First-principles data

When GdTlSe$_2$ (R$\bar{3}$m) (at 300 K) is calculated with r²SCAN+rVV10, the κ$_L$ is 1.6 W/(m·K), the lattice thermal conductivity without isotope scattering is 1.6 W/(m·K), the phonon thermal conductivity for a grain size of 100 nm is 1.2 W/(m·K), the lattice heat diffusivity is 1.1 mm²/s, the isochoric heat capacity per unit volume is 1.39 MJ/(m³ K) and the heat-capacity-weighted anharmonic phonon linewidth as a percentage of frequency is 2.3. Experimentally, GdTlSe2 (R-3m) has a thermal conductivity of 1.3 W/(m K) (lattice part).
When MgV$_2$O$_{10}$P$_2$ (C2/m) (at 600 K) is calculated with r²SCAN+U, the phonon thermal conductivity along the a axis is 2.9 W/(m·K), the κ$_{ph}$ ∥ b is 4.6 W/(m·K) and the lattice thermal conductivity along the c axis is 4.2 W/(m·K).
When ZnCa$_2$As$_2$ (Cmc2$_1$) (at 600 K) is calculated with r²SCAN, the phonon thermal conductivity along the a axis is 1.8 W/(m·K), the κ$_{ph}$ ∥ b is 0.91 W/(m·K) and the lattice thermal conductivity along the c axis is 1.2 W/(m·K).
When π-ErBO$_3$ (at 300 K) is calculated with r²SCAN, the κ$_L$ is 5.7 W/(m·K), the lattice thermal conductivity without isotope scattering is 5.8 W/(m·K), the phonon thermal conductivity for a grain size of 100 nm is 3.1 W/(m·K), the lattice heat diffusivity is 2.3 mm²/s, the isochoric heat capacity per unit volume is 2.46 MJ/(m³ K) and the heat-capacity-weighted anharmonic phonon linewidth as a percentage of frequency is 2.2.
We ran r²SCAN on AuAgF$_6$ (P312) (at 300 K) and found that its κ$_L$ is 1.3 W/(m·K), its lattice thermal conductivity without isotope scattering is 1.3 W/(m·K), its phonon thermal conductivity for a grain size of 100 nm is 1.2 W/(m·K), its lattice heat diffusivity is 0.54 mm²/s, its isochoric heat capacity per unit volume is 2.43 MJ/(m³ K) and its heat-capacity-weighted anharmonic phonon linewidth as a percentage of frequency is 5.9.
We ran r²SCAN on AuP (Imma) (at 600 K) and found that its phonon thermal conductivity along the a axis is 5.6 W/(m·K), its κ$_{ph}$ ∥ b is 9.0 W/(m·K) and its lattice thermal conductivity along the c axis is 3.1 W/(m·K).
When TaBiCa$_2$O$_6$ (Cmc2$_1$) (at 300 K) is calculated with r²SCAN, the κ$_L$ is 1.1 W/(m·K), the lattice thermal conductivity without isotope scattering is 1.1 W/(m·K), the phonon thermal conductivity for a grain size of 100 nm is 1.0 W/(m·K), the lattice heat diffusivity is 0.53 mm²/s, the isochoric heat capacity per unit volume is 2.16 MJ/(m³ K) and the heat-capacity-weighted anharmonic phonon linewidth as a percentage of frequency is 7.6.
When PtSe$_2$ (R$\bar{3}$m) (at 600 K) is calculated with r²SCAN+rVV10, the κ$_L$ is 19 W/(m·K), the lattice thermal conductivity without isotope scattering is 19 W/(m·K), the phonon thermal conductivity for a grain size of 100 nm is 12 W/(m·K), the lattice heat diffusivity is 10 mm²/s, the isochoric heat capacity per unit volume is 1.86 MJ/(m³ K) and the heat-capacity-weighted anharmonic phonon linewidth as a percentage of frequency is 0.74.
We ran r²SCAN on Sr5Ge2N6 (C2/c) (at 300 K) and found that its phonon thermal conductivity along the a axis is 1.2 W/(m·K), its κ$_{ph}$ ∥ b is 1.0 W/(m·K) and its lattice thermal conductivity along the c axis is 1.1 W/(m·K).
When Li$_2$TeO$_4$ (P4$_1$22) (at 300 K) is calculated with r²SCAN, the κ$_L$ is 4.1 W/(m·K), the lattice thermal conductivity without isotope scattering is 4.2 W/(m·K), the phonon thermal conductivity for a grain size of 100 nm is 2.8 W/(m·K), the lattice heat diffusivity is 1.5 mm²/s, the isochoric heat capacity per unit volume is 2.77 MJ/(m³ K) and the heat-capacity-weighted anharmonic phonon linewidth as a percentage of frequency is 2.8.
When Ca$_3$As$_2$P (P$\bar{6}$2m) (at 300 K) is calculated with r²SCAN+rVV10, the phonon thermal conductivity along the a axis is 4.5 W/(m·K), the κ$_{ph}$ ∥ b is 4.5 W/(m·K) and the lattice thermal conductivity along the c axis is 5.3 W/(m·K).
We ran r²SCAN+rVV10 on AuFrSiS$_3$ (C2/m) (at 300 K) and found that its κ$_L$ is 0.73 W/(m·K), its lattice thermal conductivity without isotope scattering is 0.75 W/(m·K), its phonon thermal conductivity for a grain size of 100 nm is 0.63 W/(m·K), its lattice heat diffusivity is 0.58 mm²/s, its isochoric heat capacity per unit volume is 1.27 MJ/(m³ K) and its heat-capacity-weighted anharmonic phonon linewidth as a percentage of frequency is 2.5.
When CaAl9ZrO15(BO3) (P63/m) (at 600 K) is calculated with r²SCAN, the κ$_L$ is 3.9 W/(m·K), the lattice thermal conductivity without isotope scattering is 3.9 W/(m·K), the phonon thermal conductivity for a grain size of 100 nm is 3.5 W/(m·K), the lattice heat diffusivity is 0.99 mm²/s, the isochoric heat capacity per unit volume is 3.91 MJ/(m³ K) and the heat-capacity-weighted anharmonic phonon linewidth as a percentage of frequency is 2.8.
When W$_2$Mn$_2$LaSr$_3$O$_{12}$ (P1) (at 600 K) is calculated with r²SCAN+U, the phonon thermal conductivity along the a axis is 1.7 W/(m·K), the κ$_{ph}$ ∥ b is 1.5 W/(m·K) and the lattice thermal conductivity along the c axis is 1.8 W/(m·K).
We ran r²SCAN on V$_2$YLaO$_8$ (I$\bar{4}$m2) (at 300 K) and found that its phonon thermal conductivity along the a axis is 5.0 W/(m·K), its κ$_{ph}$ ∥ b is 5.0 W/(m·K) and its lattice thermal conductivity along the c axis is 6.3 W/(m·K).
We ran r²SCAN+U on Nb$_2$CoBaO$_8$ (P$\bar{1}$) (at 600 K) and found that its phonon thermal conductivity along the a axis is 1.1 W/(m·K), its κ$_{ph}$ ∥ b is 1.5 W/(m·K) and its lattice thermal conductivity along the c axis is 0.89 W/(m·K).
When orthorhombic Tb2TiO5 (T = 300 K) is calculated with r²SCAN, the phonon thermal conductivity along the a axis is 5.8 W/(m·K), the κ$_{ph}$ ∥ b is 11 W/(m·K) and the lattice thermal conductivity along the c axis is 6.3 W/(m·K).
When Cs$_2$Mo$_3$O$_{12}$Se (P6$_3$) (at 300 K) is calculated with r²SCAN, the phonon thermal conductivity along the a axis is 1.3 W/(m·K), the κ$_{ph}$ ∥ b is 1.3 W/(m·K) and the lattice thermal conductivity along the c axis is 0.56 W/(m·K).
We ran r²SCAN on Cu$_6$GeNbS$_8$ (P6$_3$mc) (at 300 K) (remark: metallic, and in good metals electrons carry most of the heat; the lattice part leaves out scattering by electrons, so may be too high) and found that its κ$_L$ is 4.8 W/(m·K), its lattice thermal conductivity without isotope scattering is 4.8 W/(m·K), its phonon thermal conductivity for a grain size of 100 nm is 2.1 W/(m·K), its lattice heat diffusivity is 2.4 mm²/s, its isochoric heat capacity per unit volume is 1.98 MJ/(m³ K) and its heat-capacity-weighted anharmonic phonon linewidth as a percentage of frequency is 2.9.
We ran r²SCAN on ZrSc$_2$MnS$_6$ (R3) (at 600 K) and found that its phonon thermal conductivity along the a axis is 1.5 W/(m·K), its κ$_{ph}$ ∥ b is 1.5 W/(m·K) and its lattice thermal conductivity along the c axis is 1.7 W/(m·K).
When Cr$_3$Sr$_2$O$_8$ (P$\bar{1}$) (at 300 K) is calculated with r²SCAN+U, the κ$_L$ is 7.7 W/(m·K), the lattice thermal conductivity without isotope scattering is 7.7 W/(m·K), the phonon thermal conductivity for a grain size of 100 nm is 4.7 W/(m·K), the lattice heat diffusivity is 3.1 mm²/s, the isochoric heat capacity per unit volume is 2.48 MJ/(m³ K) and the heat-capacity-weighted anharmonic phonon linewidth as a percentage of frequency is 1.9.
When γ-B (at 600 K) is calculated with r²SCAN, the κ$_L$ is 16 W/(m·K), the lattice thermal conductivity without isotope scattering is 17 W/(m·K), the phonon thermal conductivity for a grain size of 100 nm is 10 W/(m·K), the lattice heat diffusivity is 3.4 mm²/s, the isochoric heat capacity per unit volume is 4.68 MJ/(m³ K) and the heat-capacity-weighted anharmonic phonon linewidth as a percentage of frequency is 1.4.
When Cr$_3$KSe$_3$ (P6$_3$/m) (at 600 K) is calculated with r²SCAN, the phonon thermal conductivity along the a axis is 0.28 W/(m·K), the κ$_{ph}$ ∥ b is 0.28 W/(m·K) and the lattice thermal conductivity along the c axis is 2.4 W/(m·K).
When V$_2$MgO$_6$ (C2/c) (at 600 K) is calculated with r²SCAN, the phonon thermal conductivity along the a axis is 1.8 W/(m·K), the κ$_{ph}$ ∥ b is 1.7 W/(m·K) and the lattice thermal conductivity along the c axis is 2.7 W/(m·K).
When In$_2$Ba$_4$Te$_2$S$_5$ (P4/mbm) (at 600 K) is calculated with r²SCAN+rVV10, the κ$_L$ is 0.75 W/(m·K), the lattice thermal conductivity without isotope scattering is 0.75 W/(m·K), the phonon thermal conductivity for a grain size of 100 nm is 0.64 W/(m·K), the lattice heat diffusivity is 0.54 mm²/s, the isochoric heat capacity per unit volume is 1.38 MJ/(m³ K) and the heat-capacity-weighted anharmonic phonon linewidth as a percentage of frequency is 5.3.
When Ni$_3$P$_2$Se$_8$ (P$\bar{3}$m1) (at 300 K) is calculated with r²SCAN+rVV10, the κ$_L$ is 1.8 W/(m·K), the lattice thermal conductivity without isotope scattering is 1.8 W/(m·K), the phonon thermal conductivity for a grain size of 100 nm is 1.2 W/(m·K), the lattice heat diffusivity is 1.1 mm²/s, the isochoric heat capacity per unit volume is 1.60 MJ/(m³ K) and the heat-capacity-weighted anharmonic phonon linewidth as a percentage of frequency is 1.4.
We ran r²SCAN+U on VMnLiF$_6$ (P4$_2$nm) (at 300 K) and found that its phonon thermal conductivity along the a axis is 2.5 W/(m·K), its κ$_{ph}$ ∥ b is 2.5 W/(m·K) and its lattice thermal conductivity along the c axis is 2.3 W/(m·K).
When Sc$_2$SeS$_2$ (Immm) (at 300 K) is calculated with r²SCAN, the κ$_L$ is 10 W/(m·K), the lattice thermal conductivity without isotope scattering is 10 W/(m·K), the phonon thermal conductivity for a grain size of 100 nm is 5.8 W/(m·K), the lattice heat diffusivity is 6.1 mm²/s, the isochoric heat capacity per unit volume is 1.66 MJ/(m³ K) and the heat-capacity-weighted anharmonic phonon linewidth as a percentage of frequency is 1.4.
When SrGeIrO$_6$ (P$\bar{3}$1c) (at 300 K) is calculated with r²SCAN, the phonon thermal conductivity along the a axis is 8.4 W/(m·K), the κ$_{ph}$ ∥ b is 8.4 W/(m·K) and the lattice thermal conductivity along the c axis is 3.9 W/(m·K).
We ran r²SCAN on GaNiSm$_3$S$_7$ (P6$_3$) (at 300 K) and found that its phonon thermal conductivity along the a axis is 1.3 W/(m·K), its κ$_{ph}$ ∥ b is 1.3 W/(m·K) and its lattice thermal conductivity along the c axis is 2.5 W/(m·K).
We ran r²SCAN on SrCuSe$_2$O$_6$ (C2/c) (at 600 K) and found that its κ$_L$ is 1.6 W/(m·K), its lattice thermal conductivity without isotope scattering is 1.6 W/(m·K), its phonon thermal conductivity for a grain size of 100 nm is 1.4 W/(m·K), its lattice heat diffusivity is 0.62 mm²/s, its isochoric heat capacity per unit volume is 2.50 MJ/(m³ K) and its heat-capacity-weighted anharmonic phonon linewidth as a percentage of frequency is 5.4.
When RbBiS2 (R-3m) (at 300 K) is calculated with r²SCAN+rVV10, the κ$_L$ is 1.7 W/(m·K), the lattice thermal conductivity without isotope scattering is 1.7 W/(m·K), the phonon thermal conductivity for a grain size of 100 nm is 1.3 W/(m·K), the lattice heat diffusivity is 1.2 mm²/s, the isochoric heat capacity per unit volume is 1.40 MJ/(m³ K) and the heat-capacity-weighted anharmonic phonon linewidth as a percentage of frequency is 7.6.